First-principles data

According to r2SCAN+U, Al3Fe2O12Y3 garnet has a per-atom electron population of the occupied Y(4d) states of 1.1, a centre of gravity of the occupied Y 4d states with respect to the top of the valence band of -2.91 eV, a per-atom electron population of the occupied Fe(3d) states of 5.6, a centre of gravity of the occupied Fe 3d states with respect to the top of the valence band of -5.47 eV, a per-atom electron population of the occupied Al(3p) states of 0.7 and a centre of gravity of the occupied Al 3p states with respect to the top of the valence band of -3.38 eV. At the DFT-r2SCAN level, La4Pd3Rh (Pmm2) shows a per-atom electron population of the occupied La(5d) states of 2.1, an occupied La 5d band center relative to the Fermi level of -2.21 eV, a per-atom electron population of the occupied La(4f) states of 0.2, an occupied La 4f band center relative to the Fermi level of -2.21 eV, a per-atom electron population of the occupied Rh(4d) states of 8.4 and an occupied Rh 4d band center relative to the Fermi level of -2.32 eV. According to DFT-r2SCAN, Ge2Ru2Y (I4/mmm) has a per-atom electron population of the occupied Y(4d) states of 1.8, an occupied Y 4d band center relative to the Fermi level of -2.60 eV, a per-atom electron population of the occupied Ru(4d) states of 7.5, an occupied Ru 4d band center relative to the Fermi level of -2.24 eV, a per-atom electron population of the occupied Ge(4s) states of 1.3 and an occupied Ge 4s band center relative to the Fermi level of -9.34 eV. According to DFT-r2SCAN, Al2MnSc6 (P-62m) has a per-atom electron population of the occupied Sc(3d) states of 1.8, an occupied Sc 3d band center relative to the Fermi level of -1.21 eV, a per-atom electron population of the occupied Mn(3d) states of 5.6, an occupied Mn 3d band center relative to the Fermi level of -3.03 eV, a per-atom electron population of the occupied Al(3p) states of 2.7 and an occupied Al 3p band center relative to the Fermi level of -1.81 eV.